1. In2GeSe (I-42d, tetragonal), (110) surface, In termination above GeSe, from the bulk band edges: r²SCAN+rVV10 E_vac − E_CBM 4.82 eV